DFT results

When NaKPdC2 (P3m1) is calculated with MACE-MPA-0 (machine-learned potential), the cell volume V is 109.1 Å³ and the number of atoms in the cell is 5. We ran r2SCAN meta-GGA on CaCo4Ge4La (P4/mmm, #123) and found that its cell volume V is 165.0 Å³ and its number of formula units Z is 1.